Simulation summary

Q: What does PET-OMAD-S (machine-learned potential) give for trigonal CaMgPd2Si2 [P-3m1, no. 164] (+1% uniaxial strain along [11-20])?
A: The E_strain is 0.950 meV/atom and the uniaxial tensile stress (negative in compression) is 1.675 GPa.